First-principles data

| compound | symmetry | system | method | result |
|---|---|---|---|---|
| Ba$_{2}$SrZnS$_{4}$ | P2/m | - | r2SCAN meta-GGA | minimum optical phonon frequency ω$_{min}$ at the Γ point (imaginary modes negative) -86.31 1/cm; ε$_{∞}$ (isotropic average) 5.306; direction-averaged n(0) 2.304 |
| K2Na2TiTe4 | C222 | -1% biaxial strain in the (100) plane | DFT (PBEsol) | minimum optical phonon frequency ω$_{min}$ at the Γ point (imaginary modes negative) -26.87 1/cm |
| TiCu2Ni2 | I4/mmm | on the lattice of TiCu2Al2 | DFT (PBEsol) | minimum optical phonon frequency ω$_{min}$ at the Γ point (imaginary modes negative) 114.4 1/cm |
| MgIn$_{3}$O | Pm-3m | - | DFT (PBEsol) | minimum optical phonon frequency ω$_{min}$ at the Γ point (imaginary modes negative) -104.9 1/cm |
| ZrPd$_{2}$Si$_{3}$ | I4/mmm | - | MACE-MPA-0 (machine-learned potential) | minimum optical phonon frequency ω$_{min}$ at the Γ point (imaginary modes negative) -143.2 1/cm |
| HfTiGe$_{2}$Te$_{2}$ | P4mm | - | HSE06 hybrid DFT | minimum optical phonon frequency ω$_{min}$ at the Γ point (imaginary modes negative) 90.15 1/cm |
| Ba$_{3}$Ti$_{2}$S$_{7}$ | I4/mmm | - | PET-OMat-S (machine-learned potential) | minimum optical phonon frequency ω$_{min}$ at the Γ point (imaginary modes negative) -114.3 1/cm |
| beta-TeO$_{3}$ | - | - | DFT (PBEsol) | minimum optical phonon frequency ω$_{min}$ at the Γ point (imaginary modes negative) 199.6 1/cm; ε$_{∞}$ (isotropic average) 5.344; direction-averaged n(0) 2.312 |
| NbNiCu2 | P4mm | - | DFT (PBEsol) | minimum optical phonon frequency ω$_{min}$ at the Γ point (imaginary modes negative) 148.1 1/cm |
| IrRh4Al5 | P4/m | - | MACE-MPA-0 (machine-learned potential) | minimum optical phonon frequency ω$_{min}$ at the Γ point (imaginary modes negative) 102.3 1/cm |
| CsNaPdH$_{2}$ | R3m | - | N12 | minimum optical phonon frequency ω$_{min}$ at the Γ point (imaginary modes negative) -77.10 1/cm |
| TaCuGe$_{2}$ | P4/nmm | - | PET-OMat-S (machine-learned potential) | minimum optical phonon frequency ω$_{min}$ at the Γ point (imaginary modes negative) 72.09 1/cm |
| cubic antiperovskite Sr$_{3}$GeO | - | - | SevenNet-0 (machine-learned potential) | minimum optical phonon frequency ω$_{min}$ at the Γ point (imaginary modes negative) 42.06 1/cm |
| Na$_{6}$OTe$_{2}$ | Fm-3m | - | r2SCAN meta-GGA | minimum optical phonon frequency ω$_{min}$ at the Γ point (imaginary modes negative) 22.26 1/cm; ε$_{∞}$ (isotropic average) 4.766; direction-averaged n(0) 2.183; birefringence n$_{∥}$ − n$_{⊥}$ relative to the optic axis 0.000 |
| V$_{6}$AlZn | Pm-3 | - | MACE-MPA-0 (machine-learned potential) | minimum optical phonon frequency ω$_{min}$ at the Γ point (imaginary modes negative) 58.05 1/cm |
| Zn$_{2}$CdTeO$_{6}$ | R3 | - | DFT (PBEsol) | minimum optical phonon frequency ω$_{min}$ at the Γ point (imaginary modes negative) 92.17 1/cm |